Simulation summary

Hf3N4 (Cmcm), temperature: 300 | r²SCAN | κ_L,c(300 K) from DFT (r2SCAN) + phonon BTE 7.00 W/m-K